Formula & Symmetry & System & Theory & Work function Φ [eV] \\
\hline
GdCuGe(10$\bar{1}$0) & #194 & CuGe termination above CuGe & r2SCAN meta-GGA & 4.5 \\